Calculated properties

formula  space group  theory  electron effective mass along [100] [m0]  effective electron mass along c* [m0]  electron mass parallel to the b-axis [m0]
K2NaZnB5O10  C2/c, #15  r2SCAN  0.54  0.60  0.60